Calculated properties

the MoN(10−10)–Cr(110) interface was studied in r2SCAN+rVV10 (remark: this method failed its lab check), where its work of separation (WoS) equals 3.83 J/m^2, its min(W_sep, 2γ_metal) equals 3.83 J/m^2 and its equilibrium contact angle equals 77 °.
the Te(10-10)/tetragonal HfO2(001) interface was studied in r2SCAN+rVV10, where its work of interfacial separation equals 0.306 J/m^2 and its shortest film–substrate distance equals 3.00 Å.
the Sr4P2O(101)/SrMg2Sb2(0001) interface was studied in r2SCAN+rVV10, where its work of interfacial separation equals 1.06 J/m^2, its shortest film–substrate distance equals 1.98 Å and its interfacial dipole equals -2.39 eV.
Within r2SCAN+rVV10, Pmmm KAuO2(010) on Fdd2 Sr3As4(110) is found to have a work of interfacial separation of 0.58 J/m^2, a shortest film–substrate distance of 2.57 Å and an interfacial dipole of -2.19 eV.
Within r2SCAN+rVV10, the TbMg(100)/ZnSe(100) interface (remark: this method failed a lab check: work of separation) is found to have a work of interfacial separation of 2.76 J/m^2.
the VFeSb(110)/tetragonal PbTiO3(100) interface was studied in r2SCAN+rVV10, where its work of interfacial separation equals 1.63 J/m^2, its shortest film–substrate distance equals 1.95 Å and its interfacial dipole equals 0.497 eV.
the InNbO4(110)/Se(10-10) interface was studied in r2SCAN+rVV10, where its work of interfacial separation equals 0.41 J/m^2, its shortest film–substrate distance equals 2.79 Å and its interfacial dipole equals 0.60 eV.
the Fe(110)/LuNbO4(22-1) interface was studied in r2SCAN+rVV10 (remark: this method failed a lab check: work of separation), where its work of interfacial separation equals 1.63 J/m^2.
the Ca2ZnN2(001)/AlAs(100) interface was studied in r2SCAN+rVV10, where its work of interfacial separation equals 1.51 J/m^2, its shortest film–substrate distance equals 1.83 Å and its interfacial dipole equals -3.30 eV.
the Ti2AlN(10-10)/LuNiSb(110) interface was studied in r2SCAN+rVV10 (remark: this method failed a lab check: work of separation), where its work of interfacial separation equals 1.63 J/m^2.
the Au(111)/La2GeI2(0001) interface was studied in r2SCAN+rVV10 (remark: this method failed a lab check: work of separation), where its work of interfacial separation equals 0.406 J/m^2.
the InAs(111)A/hexagonal CdS(0001)B interface was studied in r2SCAN+rVV10, where its work of interfacial separation equals 1.68 J/m^2, its shortest film–substrate distance equals 2.51 Å and its interfacial dipole equals -1.14 eV.